Calculated properties

PBE0 with 43% exact exchange gives Ag2RuCO2F6 (P-1, triclinic) (share: 43) a band gap calculated using PBE0 with 43% Hartree–Fock exchange of 5.53 eV.